First-principles data

Q: What does r²SCAN give for trigonal Hg₂RbSb₂Tl in P3̄m1 (remark: without LO-TO splitting)?
A: The highest Γ-point phonon frequency is 126 cm-1.